DFT results

crystal & symmetry & system & theory & remark & result \\
\hline
C$_{16}$H$_{16}$N$_{6}$O$_{8}$ & C2, No. 5 & - & r²SCAN+rVV10 & - & shear modulus 6.8 GPa; Young's modulus 18.1 GPa; Poisson ratio 0.33; density 1.62 g/cm³; hydrostatic bulk modulus 16.0 GPa; universal anisotropy index 7.1 \\
CuAlOTe & P4/nmm, No. 129 & - & r²SCAN, for the best-conducting or the mean polarisation & above a zero of ε1 at 1.98 eV that is too damped to count & energy of the lowest plasmon for the best-conducting or the mean polarisation 11.89 eV \\
Y4Ti3GeO14 & R-3m & V on Ti's site & r²SCAN with HSE06 band edges & - & emission width at 300 K (hole capture at charge 0) 0.62 eV \\
CdSn2Se2Te & P3m1 & -1.5% biaxial strain in the (0001) plane & HISS+SOC & - & calculated band gap 0.0 eV \\